Computed values

compound; space group; case; theory; remark; formation energy with Fermi level in mid gap [eV]
Rb2WO4; C2/m, #12; substitutional Ba impurity at the Rb site (BaRb), most favourable growth environment for this defect, position 4i, (x, y, z) = (0.01, 0, 0.24); r²SCAN with HSE06 band edges; further charges may be stable; -1.02